First-principles data

NaPmS2 (space group R-3m) | r2SCAN meta-GGA | conduction-band density-of-states effective mass 1.3 m_e | Nc at 300 K 3.9e+19 cm^-3 | CB1–CB2 separation 2.58 eV | effective mass (holes) 1.4 m_e | mh* (DOS) 4.6 m_e | effective DOS Nv (T = 300 K) 2.5e+20 cm^-3
thiospinel Ni2CoS4 | r2SCAN meta-GGA | rms atomic displacement of nickel per Cartesian direction at 0 K 0.040 Å | rms atomic displacement of cobalt per Cartesian direction at 0 K 0.041 Å | rms atomic displacement of sulfur per Cartesian direction at 0 K 0.047 Å
Mg4P2BrCl (space group I-4) | DFT (PBEsol) | E_f -0.89 eV per atom
Mg4Ga5 (space group C2/m) | r2SCAN meta-GGA | ρλ product along the least favorable axis 18.2 ×10⁻¹⁶ Ω m²
SrCaSi (space group P31m), neutral N interstitial, 27-atom supercell, referenced to the pure elements | DFT (PBEsol) | ΔEf -1.50 eV
RbMoBr3Cl3 (space group Cm) | r2SCAN+U+rVV10 | μ0M 0.046 T
BaZn2Sb2 (space group Pnma), holes | r2SCAN with spin–orbit coupling (remark: The undoped crystal's own electrons and holes change the coefficient by 10 μV/K or more up to 10¹⁹ per cm³ at 300 K, up to 10²⁰ at 600 K and up to 10²⁰ at 900 K, and the second set's often at heavier doping and lower temperature too. Those values, of which some even have their sign reversed, hang on the overlap, and on giving electrons and holes the same relaxation time. r2SCAN can close a real gap. HSE06 gives these bands a gap of 0.05 eV) | thermopower at 600 K for a doping level of 1e+18 cm⁻³ -54 uV/K | thermopower at 600 K for a doping level of 1e+19 cm⁻³ -37 uV/K | thermopower at 600 K for a doping level of 1e+20 cm⁻³ 89 uV/K | thermopower at 600 K for a doping level of 1e+21 cm⁻³ 42 uV/K
Mg4As3 (space group I-43d) | r2SCAN meta-GGA | 4s-projected electron count per As site in the occupied bands 1.8 | barycentre of the filled part of the As 4s band referenced to the Fermi energy -10.41 eV | 4p-projected electron count per As site in the occupied bands 4.8 | barycentre of the filled part of the As 4p band referenced to the Fermi energy -2.31 eV
YCuZrS4 (space group Imma) | r2SCAN meta-GGA | √⟨u_a²⟩ of Zr at 298 K 0.084 Å | rms displacement of Zr along the b axis at 298 K 0.096 Å | root-mean-square displacement of zirconium along the c axis at 298 K 0.084 Å | √⟨u_a²⟩ of S at 298 K 0.087 Å | rms displacement of S along the b axis at 298 K 0.092 Å | root-mean-square displacement of sulfur along the c axis at 298 K 0.089 Å
InAl2P2As (space group Cm) | DFT (PBEsol) | softest optical mode frequency at q = 0 (negative if unstable) 77.29 cm-1 | mean high-frequency relative permittivity 9.603 | κl,avg (300 K) 21.71 W/(m·K) | κl,avg (300 K, no isotope scattering) 21.75 W/(m·K) | direction-averaged n(0) 3.099
GaMoO4 (space group I4_1md), (310) surface, terminated by 2 O over 2 O, GaMo and 2 O and, on the other side, terminated by 2 O over GaMo | r2SCAN+U | average surface formation energy 0.97 J m⁻² | energy of occupied surface states above the valence band maximum 0.80 eV | average isotropic surface stress (positive = tensile) 2.0 N/m
CaRh2Al2 (space group P4/mbm) | r2SCAN meta-GGA | Rh–Al nearest-neighbor distance 2.60 Å | Ca–Rh nearest-neighbor distance 2.82 Å
In2Ga2ZnCuO8 (space group Pm), under uniaxial strain of -1% in the [010] direction | r2SCAN meta-GGA | maximum first-shell bond length around oxygen 2.209 Å | average strain perpendicular to the loading direction 0.392 %
Sr4PSe2Cl (space group I4/mmm) | r2SCAN+rVV10 | 3p-projected electron count per P site in the occupied bands 5.0 | occupied P 3p band center relative to the valence band maximum -0.60 eV | 4p-projected electron count per Se site in the occupied bands 5.4 | occupied Se 4p band center relative to the valence band maximum -2.30 eV | 3p-projected electron count per Cl site in the occupied bands 5.8 | occupied Cl 3p band center relative to the valence band maximum -5.17 eV
LaPd3Pt2 (space group P6/mmm) | r2SCAN meta-GGA | modulus of rigidity 56.3 GPa | E 151 GPa | lateral contraction ratio ν 0.34 | crystallographic density Dx 12.6 g/cm³ | bulk modulus −V(∂P/∂V) 157 GPa | universal elastic anisotropy index 0.28
Mg2ScTa3N6 (space group C2/m) | r2SCAN meta-GGA | average net Bader charge per Mg atom 1.73 e | average net Bader charge per Sc atom 1.81 e | average net Bader charge per Ta atom 2.16 e | average net Bader charge per N atom -1.96 e